Calculated properties

r2SCANh gives yttrium scandium phosphide (Y3ScP4) (R-3m) a total spin moment of 0.00 μB/formula unit. DFT (r2SCAN) predicts that tantalum vanadium carbide (TaVC2) (P3m1) has a total magnetic moment per formula unit of 0.46 μB. DFT (PBE) gives rubidium nickel chloride (Rb2NiCl6) (Fm-3m) a total spin moment of 0.00 μB/formula unit. DFT (r2SCAN) predicts that MgMn2MoO6 (R3) has a net magnetic moment of 0.00 μB per formula unit. DFT (r2SCAN) predicts that CsFeHfTe4 (Cm) has a total magnetic moment per formula unit of 0.00 Bohr magnetons. hybrid DFT (HSE06) gives sodium mercury tin selenide (Na2HgSnSe4) (I-4) a total magnetic moment of 0.00 μB/formula unit. DFT (r2SCAN) predicts that lacunar spinel V4AlS8 (F-43m) has a net magnetic moment of 5.08 μB/formula unit. BEEF-vdW predicts that Er2SbSe (R-3m) (remark: another spin order may be lower) has a magnetic moment per formula unit of 4.96 μB. TPSS predicts that titanium vanadium oxide (TiVO4) (I-4m2) has a total magnetic moment per formula unit of 0.99 Bohr magnetons. DFT (r2SCAN) gives radium lanthanum protactinium oxide (Ra2LaPaO6) (P2_1/c) a magnetic moment per formula unit of 0.00 μB. TASK gives UCu2Si2 (I4/mmm) (remark: other calculations of this phase find no net moment) a net magnetic moment of 2.65 μB per formula unit. DFT (PBE) gives Sc3Cu4Sn4 intermetallic (P-43m) a net magnetic moment of 0.00 μB per formula unit. r2SCAN+rVV10 gives platinum zinc germanide (PtZnGe) (F-43m) a net magnetic moment of 0.00 μB per formula unit. r2SCAN+rVV10 predicts that Cu2ZnGeTe2Se2 (C2) has a total spin moment of 0.00 μB per formula unit. WC predicts that TiMnPtIn (F-43m) (remark: doubtful; another spin order may be lower) has a net magnetic moment of 2.64 μB per formula unit. r2SCANh gives copper vanadium oxide (Cu5V2O8) (P-1) (remark: the magnetic order is undecided) a magnetic moment of 1.00 μB per formula unit. r2SCAN+U gives thallium copper plutonium bromide (TlCuPuBr5) (C2/c) a magnetic moment of 5.00 μB per formula unit. DFT (r2SCAN) gives stannite copper zinc silicon sulfide (I-42m) a net magnetic moment of 0.00 μB per formula unit. WC predicts that FeW7Ni2 (Amm2) (remark: another spin order may be lower) has a net magnetic moment of 2.01 μB/formula unit. DFT (r2SCAN) predicts that MoN2 (Fd-3m) has a total magnetic moment per formula unit of 0.00 Bohr magnetons. r2SCAN+U gives lanthanum ferrite (P4mm) a total magnetic moment per formula unit of 0.00 Bohr magnetons. hybrid DFT (HSE06) predicts that CdIn4As4Se (R3m) has a total magnetic moment of 0.00 μB per formula unit. SCAN predicts that Hf2FeCo intermetallic (P4/mmm) has a total magnetic moment per formula unit of 1.24 Bohr magnetons. DFT (PBE) predicts that Ta4SiC3 (P63/mmc) has a magnetic moment of 0.00 μB per formula unit. DFT (PBE) predicts that Mg3V5Fe intermetallic (C2) (remark: another spin order may be lower) has a total spin moment of 0.73 μB per formula unit. DFT (r2SCAN) gives RbFeCl3 (Pm-3m) a total magnetic moment per formula unit of 0.00 μB. DFT (PBE) predicts that nickel bismuth selenide (Ni3Bi2Se2) (C2/m) has a total magnetic moment of 0.00 μB/formula unit. DFT (PBEsol) predicts that FeCoPd intermetallic (P3m1) (remark: another spin order may be lower) has a magnetic moment of 4.70 μB per formula unit. r2SCAN+D4 predicts that yttrium carbodiimide (C2/m) has a total magnetic moment of 0.00 μB/formula unit. DFT (r2SCAN) predicts that aluminum vanadium nitride (AlV8N9) (P6_3/mmc) has a total magnetic moment of 0.00 μB per formula unit. DFT (r2SCAN) predicts that sodium chromium titanium selenide (Na2CrTi2Se6) (P-1) has a net moment per formula unit of 4.00 μB. r2SCAN+rVV10 gives thallium bismuth manganese oxide (TlBiMn2O6) (R3) a net moment per formula unit of 0.00 μB.